Computed values

Within HSE06, a substitutionally disordered alloy of In0.25Ga0.75Se in P6_3/mmc, hexagonal is found to have a theoretical band gap with spin-orbit coupling of 1.64 eV and a theoretical gap bowing of 0.30 eV.

Within r2SCAN, Ga4NAs2P in P3m1 is found to have a formation energy of -0.27 eV/atom.

Within HSE06, the H interstitial (H_i) in TaCu2AgSe4 in P-42m, tetragonal is found to have a transition level above valence band (+1/0) of 0.95 eV, a transition level below conduction band (+1/0) of 1.36 eV, a transition level above valence band (0/-1) of 1.21 eV and a transition level below conduction band (0/-1) of 1.11 eV.

WCo5Ga4 in P4/mmm was studied in r2SCAN, where its mean Bader charge (W) equals 0.43 e, its mean Bader charge (Co) equals -0.33 e and its mean Bader charge (Ga) equals 0.30 e.